Simulation summary

r2SCAN+U shifted to the HSE06 gap gives orthorhombic MnO₂ in Pbcn a calculated onset above band gap of 0.35 eV, an onset of direct absorption at 10 per μm of 2.80 eV, a direct absorption at 589 nm of 0.00 per μm and an efficiency of an ideal solar cell 0.5 μm thick by direct absorption of 8.5 %.
r2SCAN+rVV10 shifted to the HSE06 gap gives monoclinic K₂LiPaTe₄ in P2/m a calculated onset above band gap of 0.13 eV, an onset of direct absorption at 10 per μm of 1.99 eV, a direct absorption at 589 nm of 11 per μm and an efficiency of an ideal solar cell 0.5 μm thick by direct absorption of 25.3 %.
r2SCAN shifted to the HSE06 gap predicts that Cd2GaSbO6 in R3 has a calculated onset above band gap of 0.77 eV, an onset of direct absorption at 10 per μm of 4.24 eV, a direct absorption at 589 nm of 0.00 per μm and an efficiency of an ideal solar cell 0.5 μm thick by direct absorption of 1.4 %.
r2SCAN+rVV10 shifted to the HSE06 gap gives tetragonal GaI₂Na in P4/mmm a calculated onset above band gap of 0.15 eV, an onset of direct absorption at 10 per μm of 2.65 eV, a direct absorption at 589 nm of 1.5 per μm and an efficiency of an ideal solar cell 0.5 μm thick by direct absorption of 21.7 %.
r2SCAN shifted to the HSE06 gap gives monoclinic Cd₂Li₂O₃ in C2/m a calculated onset above band gap of 0.98 eV, an onset of direct absorption at 10 per μm of 3.18 eV, a direct absorption at 589 nm of 0.033 per μm and an efficiency of an ideal solar cell 0.5 μm thick by direct absorption of 6.6 %.
r2SCAN+rVV10 shifted to the HSE06 gap predicts that AcInTe2 in R-3m has a calculated onset above band gap of 1.00 eV, an onset of direct absorption at 10 per μm of 2.73 eV, a direct absorption at 589 nm of 2.1 per μm and an efficiency of an ideal solar cell 0.5 μm thick by direct absorption of 10.1 %.
r2SCAN+rVV10 shifted to the HSE06 gap predicts that orthorhombic AsBaMgPSr in Cmc2₁ has a calculated onset above band gap of 0.15 eV, an onset of direct absorption at 10 per μm of 2.30 eV, a direct absorption at 589 nm of 3.3 per μm and an efficiency of an ideal solar cell 0.5 μm thick by direct absorption of 23.7 %.
r2SCAN shifted to the HSE06 gap+SOC gives trigonal ordered Rb₀.₅K₀.₅SnBi in P3m1 a calculated onset above band gap of 0.09 eV, an onset of direct absorption at 10 per μm of 1.18 eV, a direct absorption at 589 nm of 38 per μm and an efficiency of an ideal solar cell 0.5 μm thick by direct absorption of 0.4 %.
r2SCAN shifted to the HSE06 gap gives Ag(BF4)3 in R3c a calculated onset above band gap of 0.01 eV, an onset of direct absorption at 10 per μm of 1.90 eV, a direct absorption at 589 nm of 16 per μm and an efficiency of an ideal solar cell 0.5 μm thick by direct absorption of 28.9 %.
r2SCAN shifted to the HSE06 gap+SOC gives Ba3SrPtBi2 in Immm a calculated onset above band gap of 0.49 eV, an onset of direct absorption at 10 per μm of 1.09 eV, a direct absorption at 589 nm of 42 per μm and an efficiency of an ideal solar cell 0.5 μm thick by direct absorption of 2.7 %.
r2SCAN+rVV10 shifted to the HSE06 gap predicts that Mg2Ga2Se2S3 in P-3m1 has a calculated onset above band gap of 0.43 eV, an onset of direct absorption at 10 per μm of 3.70 eV, a direct absorption at 589 nm of 0.00 per μm and an efficiency of an ideal solar cell 0.5 μm thick by direct absorption of 7.0 %.
r2SCAN+rVV10 shifted to the HSE06 gap gives trigonal HfSe₆Zr₂ in P3̄1m a calculated onset above band gap of 0.90 eV, an onset of direct absorption at 10 per μm of 2.03 eV, a direct absorption at 589 nm of 17 per μm and an efficiency of an ideal solar cell 0.5 μm thick by direct absorption of 10.8 %.
r2SCAN+U shifted to the HSE06 gap predicts that Rb2CrCl2F4 in I4/mmm has a calculated onset above band gap of 2.28 eV, an onset of direct absorption at 10 per μm of 5.13 eV, a direct absorption at 589 nm of 0.00 per μm and an efficiency of an ideal solar cell 0.5 μm thick by direct absorption of 0.8 %.
r2SCAN+rVV10 shifted to the HSE06 gap predicts that BaTcO4Br in C2/m has a calculated onset above band gap of 0.19 eV, an onset of direct absorption at 10 per μm of 2.73 eV, a direct absorption at 589 nm of 0.00 per μm and an efficiency of an ideal solar cell 0.5 μm thick by direct absorption of 12.2 %.
r2SCAN+rVV10 shifted to the HSE06 gap gives orthorhombic K₃P₂Sc in Ibam a calculated onset above band gap of 0.54 eV, an onset of direct absorption at 10 per μm of 2.65 eV, a direct absorption at 589 nm of 0.011 per μm and an efficiency of an ideal solar cell 0.5 μm thick by direct absorption of 11.5 %.
r2SCAN shifted to the HSE06 gap gives orthorhombic La₃O₇Os in Cmcm a calculated onset above band gap of 0.14 eV, an onset of direct absorption at 10 per μm of 2.80 eV, a direct absorption at 589 nm of 0.00 per μm and an efficiency of an ideal solar cell 0.5 μm thick by direct absorption of 9.5 %.